DFT results

formula; space group; functional; minimum distance from Se to its nearest neighbors [Å]; maximum first-shell bond length around selenium [Å]
Hf2TiSe6; C2/m; HSE06+D3; 2.556; 2.670